Calculated properties

| formula | symmetry | system | method | remark | result |
|---|---|---|---|---|---|
| Cu1 Mg1 Se3 Y1 | P2_1/m | electrons | r²SCAN+SOC | The undoped crystal's own electrons and holes change the coefficient by 10 μV/K or more up to 10¹⁸ per cm³ at 900 K, and the second set's often at heavier doping and lower temperature too. Those values hang on the gap, and on giving electrons and holes the same relaxation time. r2SCAN usually makes a gap too narrow | (PF/τ)_max (900 K, abs(S) ≥ 100 μV/K) 16 ×10¹⁰ W/(m K² s) |
| Ge4 O9 Sr1 | P321 | holes | r²SCAN+SOC | The holes are so heavy that they may hop rather than move in bands, which the calculation assumes | (PF/τ)_max (300 K) 15 ×10¹⁰ W/(m K² s); (PF/τ)_max (600 K) 12 ×10¹⁰ W/(m K² s); (PF/τ)_max (900 K) 11 ×10¹⁰ W/(m K² s) |